CaYSeS [P4mm], 4:4 superlattice by rMS-RPBEl -> density of electronic states g(E) within roughly 0.4 eV on either side of the Fermi level 0.294 states/eV per atom